## La2GeBi in Cmcm
r2SCAN+rVV10 results
electronic density of states at the Fermi level N(E_F): 0.54 per eV per atom

## SnIn6Ag2 in C2/m
r²SCAN results
mean Bader charge on silver atoms: -0.42 e
mean Bader charge on indium atoms: 0.19 e
mean Bader charge on tin atoms: -0.29 e

## HfUCsTe5 in Pmma
PET-OMat-S (machine-learned potential) results
volume: 36.6 Å³ per atom

## KNdS2 in R-3m, N on S's site
r2SCAN+rVV10 with HSE06 band edges results
remark: further charges may be stable
number of unpaired spins in charge state +2: 1
number of unpaired spins in charge state 0: 1
number of unpaired spins in charge state -1: 0.00

## Rh2SrBaSi2 in P4mm
r2SCAN+rVV10 results
number of 5p electrons per barium atom in filled states: 6.0
band center ε_5p − E_F of occupied Ba states: -13.90 eV
number of 4d electrons per rhodium atom in filled states: 8.5
band center ε_4d − E_F of occupied Rh states: -3.25 eV
number of 3p electrons per silicon atom in filled states: 3.1
band center ε_3p − E_F of occupied Si states: -3.07 eV

## Re2WZr6 in Cmcm
revTPSS results
crystal density: 10.46 g/cm^3
DOS at E_F: 0.90 per eV per atom

## Mg4CN4 (210) in Pnma
r²SCAN results
surface ionization energy: 3.98 eV

## RhMgSr2O6 in I4/m
r2SCAN shifted to the HSE06 gap results
ordinary index n_o at 589 nm (E ⊥ c): 2.35
refractive index n_c at 589 nm: 1.76

## Sr6YAlB6O18 in R-3, N(O) defect, Wyckoff position 18f (0.03, 0.87, 0.15), at the chemical potential limit most favorable to the defect
r2SCAN with HSE06 band edges results
E_form at the VBM (q = +1): 1.54 eV
E_form at the VBM (q = 0): 2.42 eV
E_form at the VBM (q = -1): 5.32 eV

## Ag2Sr9Na3 in P-3m1
r²SCAN results
shear modulus G: 7 GPa
Young's modulus E: 17 GPa

## Sc8Zr2ZnIn in I4/mmm
GGA-PBEsol results
volume: 22.1 Å³ per atom

## Fe2Mg3O7 in Cmc2_1
r2SCAN+U and HSE06 results
static ε_r: 23.2

## ordered Sc3.5In1.5N in Cmmm
r²SCAN results
bulk modulus K: 97 GPa

## Fe2SrC2 in I4/mmm
r²SCAN results
enthalpy of formation: 0.05 eV per atom

## Mn3LaGe2 in P6_3/mmc
GGA-PBEsol results
bulk modulus K: 119 GPa

## VFeLaCaO6 in Pc
r2SCAN+U results
remark: One compound that might be among its lowest competing phases, Ca3Fe2V3O12 (structure by analogy, space group Ia-3d, with 80 atoms in its primitive cell), went uncalculated, so the energy above the hull may be too low
convex hull distance ΔE_hull: 18 meV per atom